DFT results

[PBEsol+DMFT] VSiO2 (space group R-3m): Sommerfeld parameter γ = 11.916 mJ/(mol K²)